Ba3AgSn3 intermetallic [C2/m, #12]
functional: r2SCAN meta-GGA
field gradient Vzz (Ag): 13.7 ×10²¹ V/m²
field gradient's asymmetry (Ag): 0.12

BaLa4Al5 intermetallic [P4/mmm, #123]
functional: r2SCAN meta-GGA
field gradient Vzz (Ba): -8.20 ×10²¹ V/m²
field gradient's asymmetry (Ba): 0.00
quadrupole coupling size (Ba): 46.8 MHz
highest NQR line (Ba): 23.4 MHz

cerium nickel phosphide (CeNi2P2) [I4/mmm, #139]
functional: r2SCAN meta-GGA
field gradient Vzz (Ni): 1.86 ×10²¹ V/m²
field gradient's asymmetry (Ni): 0.01
quadrupole coupling size (Ni): 7.28 MHz
highest NQR line (Ni): 3.64 MHz
field gradient Vzz (P): 7.09 ×10²¹ V/m²
field gradient's asymmetry (P): 0.00

ZnCr4GeC2 [P-6m2, #187]
functional: r2SCAN meta-GGA
field gradient Vzz (Zn): -10.2 ×10²¹ V/m²
field gradient's asymmetry (Zn): 0.00
quadrupole coupling size (Zn): 30.2 MHz
highest NQR line (Zn): 9.07 MHz
field gradient Vzz (Ge): -19.9 ×10²¹ V/m²
field gradient's asymmetry (Ge): 0.00

strontium magnesium manganese nitride (SrMg2MnN4) [Pmn21, #31]
functional: r2SCAN meta-GGA
field gradient Vzz (Sr): 4.55 ×10²¹ V/m²
field gradient's asymmetry (Sr): 0.26
quadrupole coupling size (Sr): 33.6 MHz
highest NQR line (Sr): 5.57 MHz
field gradient Vzz (Mg): 1.19 ×10²¹ V/m²
field gradient's asymmetry (Mg): 0.47

lithium formate monohydrate [Pna21, #33]
functional: r²SCAN+rVV10
field gradient Vzz (Li): -0.051 ×10²¹ V/m²
field gradient's asymmetry (Li): 0.61
quadrupole coupling size (Li): 0.050 MHz
highest NQR line (Li): 0.026 MHz
field gradient Vzz (C): 4.24 ×10²¹ V/m²
field gradient's asymmetry (C): 0.42

Ca3Mg2Au4 intermetallic [C2/m, #12]
functional: r2SCAN meta-GGA
field gradient Vzz (Mg): -0.76 ×10²¹ V/m²
field gradient's asymmetry (Mg): 0.77
quadrupole coupling size (Mg): 3.65 MHz
highest NQR line (Mg): 1.00 MHz

Mg2InGa6 intermetallic [Immm, #71]
functional: r2SCAN meta-GGA
field gradient Vzz (Mg): -1.02 ×10²¹ V/m²
field gradient's asymmetry (Mg): 0.19
quadrupole coupling size (Mg): 4.90 MHz
highest NQR line (Mg): 1.46 MHz
field gradient Vzz (In): 7.26 ×10²¹ V/m²
field gradient's asymmetry (In): 0.75

CdHfB2O6 [R-3, #148]
functional: r2SCAN meta-GGA
field gradient Vzz (Cd): -2.41 ×10²¹ V/m²
field gradient's asymmetry (Cd): 0.00
field gradient Vzz (Hf): -7.67 ×10²¹ V/m²
field gradient's asymmetry (Hf): 0.00
quadrupole coupling size (Hf): 625 MHz
highest NQR line (Hf): 134 MHz

TaNi3Pd2 intermetallic [Cmmm, #65]
functional: r2SCAN meta-GGA
field gradient Vzz (Ta): -3.10 ×10²¹ V/m²
field gradient's asymmetry (Ta): 0.09
quadrupole coupling size (Ta): 237 MHz
highest NQR line (Ta): 50.8 MHz
field gradient Vzz (Pd): -5.07 ×10²¹ V/m²
field gradient's asymmetry (Pd): 0.06

C10H14Br2Ru [P-1, #2]
functional: r²SCAN+rVV10
field gradient Vzz (Ru): 9.31 ×10²¹ V/m²
field gradient's asymmetry (Ru): 0.63
quadrupole coupling size (Ru): 104 MHz
highest NQR line (Ru): 29.1 MHz

Ce5Al intermetallic [P6/mmm, #191]
functional: r2SCAN meta-GGA
field gradient Vzz (Al): 0.02 ×10²¹ V/m²